Calculated properties

- WF3 (tungsten trifluoride) in Fd-3m: r2SCAN+U conventional cell volume 1376 Å³, number of atoms in the cell 64
- ordered CuI0.5Cl0.5 in P-4m2: r2SCAN+D4 unit cell volume 91.22 Å³, number of atoms in the cell 4, volume per atom 22.81 Å³
- La2Fe2Si2N in C2/m: DFT (r2SCAN) cell volume 254.5 Å³, number of formula units Z 2
- Sr2GdRuO6 in P21/c: DFT (r2SCAN) cell volume V 279.0 Å³, number of formula units Z 2, volume per atom 13.95 Å³
- Ca4Be5B2N8 in Cmm2: DFT (PBE) unit-cell volume (38 atoms) 415.0 Å³
- Mo5W4 in P-3m1: DFT (PBEsol) conventional cell volume (Z = 1) 139.3 Å³
- GeSiO4 in I41md: MACE-MPA-0+D3(BJ) (machine-learned potential) unit cell volume 209.5 Å³, number of formula units Z 4
- LiAlH4 (lithium aluminum hydride) in P-43m: DFT (PBEsol) volume of the conventional unit cell 64.28 Å³, number of atoms in the cell 6